DFT results

[PBE+D3(BJ)] monoclinic SnSSe (P2₁/m): unit-cell volume = 144.4 Å³, number of formula units Z = 2, volume per atom = 24.07 Å³
[r2SCAN+rVV10] tetragonal SnTe₃ (P4/mmm): unit-cell volume = 127.2 Å³, number of formula units Z = 1
[DFT-LDA] tetragonal CdCN₂ (I4̄m2): unit-cell volume = 125.1 Å³, number of atoms in the cell = 8
[PET-OMat-S (machine-learned potential)] orthorhombic WMoO₆ (Pmm2): unit-cell volume = 114.6 Å³, number of formula units Z = 1
[r2SCAN meta-GGA] rhombohedral La₄Ti₃O₁₂ (R3̄): unit-cell volume (hexagonal axes, 57 atoms) = 702.7 Å³
[r2SCAN meta-GGA] trigonal BiS₃Cl₃ (P3̄): unit-cell volume = 446.2 Å³, number of formula units Z = 2
[PET-OMat-S (machine-learned potential)] orthorhombic Ag₂FeSnS₄ (Fmm2): unit-cell volume = 739.9 Å³, number of formula units Z = 4, volume per atom = 23.12 Å³
[r2SCAN meta-GGA] CuGa3 (P4/mmm): unit-cell volume = 61.84 Å³, number of formula units Z = 1
[MACE-MPA-0 (machine-learned potential)] orthorhombic La₂AgSi (Pmmm) (remark: doubtful: it relaxed to a cell whose proportions differ from the given one's by over 8%): unit-cell volume = 107.8 Å³, number of atoms in the cell = 4, volume per atom = 26.95 Å³
[r2SCAN meta-GGA] monoclinic MoSb₂O₈ (P2₁): unit-cell volume (Z = 2) = 259.2 Å³
[r2SCAN meta-GGA] monoclinic Zn₃(PO₄)₂ (P2₁/c): unit-cell volume (Z = 2) = 291.2 Å³, volume per atom = 11.20 Å³
[BLYP] trigonal PtSi₄C₄Sn (P3m1): unit-cell volume = 137.0 Å³, number of formula units Z = 1
[r2SCAN meta-GGA] fcc Ni: unit-cell volume = 42.19 Å³, number of atoms in the cell = 4, volume per atom = 10.55 Å³
[DFT (PBEsol)] monoclinic Ru₂AgNi₃ (Pm): unit-cell volume (Z = 1) = 75.53 Å³
[r2SCAN meta-GGA] tetragonal LaOSe (I4₁/acd): unit-cell volume (48 atoms) = 1008 Å³
[HSE06 hybrid DFT] triclinic RbAsH (P1̄): unit-cell volume = 161.0 Å³, number of formula units Z = 2, volume per atom = 26.84 Å³